Calculated properties

[PBEsol] IrMo2Al (space group P4/mmm): volume of the conventional unit cell (4 atoms) = 58.97 Å³, volume per atom = 14.74 Å³
[r2SCAN+rVV10] RbScSnI6 (space group P312): volume of the unit cell = 402.5 Å³, number of atoms in the cell = 9
[PBE] ErCo2Cd3 (space group Cmcm): unit-cell volume = 454.6 Å³, number of formula units Z = 4, volume per atom = 18.94 Å³
[PBEsol] GeInF5 (space group C2/c) (remark: doubtful: it relaxed to a cell whose proportions differ from the given one's by over 8%): unit cell volume (28 atoms) = 454.4 Å³
[PET-OMat-S (machine-learned potential)] Mg6SiGe2 (space group Immm): cell volume (Z = 2) = 391.9 Å³
[rigid-ion Morse (force field)] Mg4MnO5 (space group R-3m): cell volume V (hexagonal axes) = 293.9 Å³, number of formula units Z = 3
[r2SCAN+rVV10] Tc3S2Br5 (space group R3): cell volume V (hexagonal axes) = 1714 Å³, number of atoms in the cell = 60
[r²SCAN] ThIrP (space group I4_1md): unit cell volume (Z = 4) = 240.6 Å³